In4Cu3Ni5 in P3m1, no. 156
functional: SevenNet-0 (machine-learned potential)
conventional cell volume (Z = 1): 171.0 Å³

Ca2Pd2O5 in P21/m
functional: r2SCAN
unit cell volume: 219.8 Å³
number of atoms in the cell: 18

RuGe2 in C2/m
functional: HSE03
volume of the conventional unit cell (Z = 4): 184.2 Å³

ordered Cd0.5Zn0.5 in P-6m2, no. 187
functional: LDA
cell volume: 34.90 Å³
number of atoms in the cell: 2

Ni2InGaO5 in P-1
functional: r2SCAN+U
volume of the unit cell (72 atoms): 788.4 Å³
volume per atom: 10.95 Å³

Ga5AgSr2 in Cmcm, no. 63
functional: r2SCAN
unit cell volume: 716.8 Å³
number of formula units Z: 4

Au3Ho in Pmmn, no. 59
functional: PBE
cell volume (Z = 2): 159.8 Å³

AlPd4MgSc2 in R-3m, no. 166
functional: r2SCAN
volume of the conventional unit cell (hexagonal axes): 393.4 Å³
number of atoms in the cell: 24
volume per atom: 16.39 Å³

MoTaSe3Te in P3m1, no. 156
functional: rev-vdW-DF2
volume of the conventional unit cell: 134.9 Å³
number of atoms in the cell: 6

Sc2O in R-3m, no. 166
functional: r2SCAN+rVV10
conventional cell volume (hexagonal axes, Z = 3): 138.7 Å³

ordered Hg0.5Cd0.5Se0.5Te0.125S0.375 in Imm2, no. 44
functional: PBE
volume of the unit cell: 947.5 Å³
number of atoms in the cell: 32

WTaHf2C4 in C2/m, no. 12
functional: PBEsol
unit cell volume: 180.7 Å³
number of atoms in the cell: 16